Crystal & Space group & Case & Theory & Result \\
\hline
Mo$_{2}$SeS$_{3}$ & #156 & (11$\bar{2}$0) slab & the study of adsorption in HSE06 (starting from r2SCAN+rVV10's structures) & ΔE$_{ads}$(CO) at the HSE06 level -1.70 eV \\
Cm$_{2}$BrCl$_{5}$ & #6 & - & r2SCAN+rVV10 & net magnetic moment 0.00 μB per formula unit \\